r2SCAN+SOC predicts that Na1 O6 Ru1 Sr3 [R-3c] has a MAE density of -0.10 MJ/m³ and an E_MCA of -0.098 meV per magnetic atom. r²SCAN predicts that Cu2 O10 P2 U1 [C2/m] has a d_NN(P–O) of 1.51 Å, a d_NN(U–O) of 1.81 Å and a d_NN(Cu–O) of 1.96 Å. r²SCAN predicts that Au1 O6 Sb1 Te1 [P-31c] has an Au 5d PDOS per atom integrated over occupied states of 9.8, a centroid of the occupied Au 5d PDOS (E_F = 0) of -1.25 eV, a Sb 5s PDOS per atom integrated over occupied states of 0.8, a centroid of the occupied Sb 5s PDOS (E_F = 0) of -10.00 eV, a Sb 5p PDOS per atom integrated over occupied states of 1.1 and a centroid of the occupied Sb 5p PDOS (E_F = 0) of -6.57 eV. r²SCAN gives Cl_i migration in tetragonal SnO (q = -1) (remark: this method missed its lab check) a (0 0 1) in-plane migration barrier of 0.07 eV. HSE predicts that In1 Zn2 Zr1 [I-4m2] has an E_f of -0.09 eV atom⁻¹. WC predicts that Cl2 I2 Li3 Na1 [C2] has a calculated energy gap of 4.07 eV. HSE gives monoclinic KCrF3 a calculated direct band gap of 3.73 eV. r2SCAN+U gives Cr1 Na2 O4 Rb1 [I-42m] a principal component of the electric field gradient at the oxygen site of -4.34 ×10²¹ V/m², a η_Q(O) of 0.80, a magnitude of C_Q(O) of 2.69 MHz and a maximum oxygen nuclear quadrupole resonance (NQR) frequency of 0.735 MHz. r2SCAN+rVV10 gives the point defect V_Yb (q = 0) in Bi2 Yb1 [Cmcm] (Yb-rich) a formation energy before relaxation of 2.59 eV and a net moment change of 0.0 Bohr magnetons. r2SCAN+rVV10 gives Cs1 Ge1 Rb1 Te3 [C2/m] a hull distance of 23 meV atom⁻¹, a cohesive energy E_c of 2.97 eV atom⁻¹, a calculated density of 4.38 g/cc and a formation enthalpy with spin-orbit coupling of -0.775 eV atom⁻¹. r²SCAN predicts that Al13 Ca7 [P-3m1] has a mean atomic volume of 22.1 Å3/atom. r2SCAN+U+rVV10 gives Na2Mn2(C2O4)3·2H2O [P2_1/c] an electron effective mass along [010] of 22 m_e and an electron effective mass in a direction tilted 10 degrees from the c axis of 41 m_e. r2SCAN+rVV10 predicts that Ac1 Cl6 Cs2 Rb1 [C2/m] has a density of states effective mass for electrons of 0.47 m_e, a conduction band effective density of states N_c at 300 K of 8e+18 cm⁻³, an energy separation between the two lowest conduction bands of 0.71 eV, a m_h* of 8.4 m_e, a valence band DOS mass of 7.4 m_e and a valence band effective density of states N_v at 300 K of 5.1e+20 cm⁻³. r²SCAN gives the (001) surface of SrSc2Pt3 [P4/mmm] an energy of adsorption of OH (r²SCAN meta-GGA) of -1.91 eV, an energy of adsorption of OOH (r²SCAN meta-GGA) of 1.28 eV and a r2SCAN adsorption energy difference (OH minus OOH) of -3.196 eV. r2SCAN+U shifted to the HSE06 gap predicts that MnF3 [Pbam] has a calculated absorption threshold measured from the band-gap energy of 1.57 eV, a direct-transition absorption onset at α = 10 × 10⁴ cm⁻¹ of 3.35 eV, an α at 589 nm (direct transitions only) of 0.00 per μm and an ideal solar cell efficiency for a 0.5 μm thick absorber with direct absorption only of 1.0 %. r²SCAN predicts that Cu4 Sn1 Ti1 [F-43m] has an unsigned on-site spin magnetic moment (Ti, w/ SOC) of 1.37 Bohr magnetons and a total spin moment M_spin with spin–orbit coupling (SOC) of 1.92 μB per formula unit.